Simulation summary

When WAl8 (space group No. 139) (+2% biaxial strain in the (001) plane, other dimensions held) is calculated with hybrid DFT (HSE06), the density of states within about 0.2 eV of the Fermi level is 0.423 states/eV per atom, the energy relative to the unstrained cell is 9.058 meV/atom and the mean in-plane stress, positive in tension is 4.400 GPa.
We ran hybrid DFT (HSE06) on IrCo (space group No. 141) and found that its density of states within about 0.2 eV of the Fermi level is 0.532 states/eV per atom, its spin polarisation near the Fermi level is -7.48 % and its largest spin moment on one atom is 2.031 μB.
When the (100) Ho2SbO2 surface (space group No. 139) (3.8 Å film) is calculated with DFT (PBEsol), the density of states within about 0.2 eV of the Fermi level is 0.977 states/eV per atom and the largest spin moment on one atom is 3.729 μB.
We ran DFT (LDA) on LiGe2As3 (space group Imm2) and found that its density of states within about 0.2 eV of the Fermi level is 0.098 states/eV per atom.
When Mo2Al3 (space group No. 139) (at 6 GPa) is calculated with DFT (r2SCAN), the density of states within about 0.2 eV of the Fermi level is 0.480 states/eV per atom.
When L12 FePd3 (space group No. 221) (at 7.5 GPa) is calculated with hybrid DFT (HSE06), the density of states within about 0.2 eV of the Fermi level is 0.315 states/eV per atom, the spin polarisation near the Fermi level is -51.23 % and the largest spin moment on one atom is 3.818 μB. In experiments on FePd3 (Cu3Au type, Pm-3m) at ambient pressure, the ordered moment is 2.7 μB (for Fe).
When MnGaSi (space group No. 139) (+2% biaxial strain in the (001) plane) is calculated with HISS, the density of states within about 0.2 eV of the Fermi level is 0.165 states/eV per atom, the energy relative to the unstrained cell is 11.71 meV/atom and the mean in-plane stress, positive in tension is 7.016 GPa.
When the (100) CaIrCoSi2 surface (space group No. 119) (4.0 Å film) is calculated with optB88-vdW, the density of states within about 0.2 eV of the Fermi level is 0.884 states/eV per atom, the spin polarisation near the Fermi level is -28.48 % and the largest spin moment on one atom is 0.367 μB.